First-principles data

1. VMnLa2S6 in P21/c: r2SCAN La 5d partial density of states at the Fermi level per eV per La atom 0.012, La 4f partial density of states at the Fermi level per eV per La atom 0.004, Mn 3d partial density of states at the Fermi level per eV per Mn atom 0.10, V 3d partial density of states at the Fermi level per eV per V atom 0.23, S 3p partial density of states at the Fermi level per eV per S atom 0.047
2. FeWTa6 in I4/mmm: r2SCAN Ta 5d partial density of states at the Fermi level per eV per Ta atom 0.60, W 5d partial density of states at the Fermi level per eV per W atom 0.50, Fe 3d partial density of states at the Fermi level per eV per Fe atom 0.60
3. Pt2MgScCa in I-4m2: r2SCAN Ca 3d partial density of states at the Fermi level per eV per Ca atom 0.24, Sc 3d partial density of states at the Fermi level per eV per Sc atom 0.70, Pt 5d partial density of states at the Fermi level per eV per Pt atom 0.11
4. NiCo2Sb6 in P-31m: r2SCAN Co 3d partial density of states at the Fermi level per eV per Co atom 0.65, Ni 3d partial density of states at the Fermi level per eV per Ni atom 0.18, Sb 5s partial density of states at the Fermi level per eV per Sb atom 0.023, Sb 5p partial density of states at the Fermi level per eV per Sb atom 0.41
5. Sn2RhNiSr in P4/nmm: r2SCAN Sr 4d partial density of states at the Fermi level per eV per Sr atom 0.37, Ni 3d partial density of states at the Fermi level per eV per Ni atom 0.50, Rh 4d partial density of states at the Fermi level per eV per Rh atom 0.30, Sn 5s partial density of states at the Fermi level per eV per Sn atom 0.037, Sn 5p partial density of states at the Fermi level per eV per Sn atom 0.38
6. CrCuTe4 in P2/m: r2SCAN+rVV10 Cu 3d partial density of states at the Fermi level per eV per Cu atom 0.14, Cr 3d partial density of states at the Fermi level per eV per Cr atom 0.27, Te 5s partial density of states at the Fermi level per eV per Te atom 0.013, Te 5p partial density of states at the Fermi level per eV per Te atom 0.26
7. Sr3InSn3 in C2/m: r2SCAN Sr 4d partial density of states at the Fermi level per eV per Sr atom 0.29, In 5s partial density of states at the Fermi level per eV per In atom 0.064, In 5p partial density of states at the Fermi level per eV per In atom 0.18, Sn 5s partial density of states at the Fermi level per eV per Sn atom 0.024, Sn 5p partial density of states at the Fermi level per eV per Sn atom 0.21
8. CrSi2-type Al2W: r2SCAN W 5d partial density of states at the Fermi level per eV per W atom 1.38, Al 3p partial density of states at the Fermi level per eV per Al atom 0.31
9. SnY4GeTe2 in I-4m2: r2SCAN+rVV10 Te 5p partial density of states at the Fermi level per eV per Te atom 0.046
10. Al2PdLa in Cmcm: r2SCAN La 5d partial density of states at the Fermi level per eV per La atom 0.80, La 4f partial density of states at the Fermi level per eV per La atom 0.061, Pd 4d partial density of states at the Fermi level per eV per Pd atom 0.13, Al 3p partial density of states at the Fermi level per eV per Al atom 0.35
11. NiCo3 in P63/mmc: r2SCAN Co 3d partial density of states at the Fermi level per eV per Co atom 0.42, Ni 3d partial density of states at the Fermi level per eV per Ni atom 0.37
12. TiU2Na3S6 in C2/m: r2SCAN U 6d partial density of states at the Fermi level per eV per U atom 0.16, U 5f partial density of states at the Fermi level per eV per U atom 0.74, Ti 3d partial density of states at the Fermi level per eV per Ti atom 0.94, S 3p partial density of states at the Fermi level per eV per S atom 0.049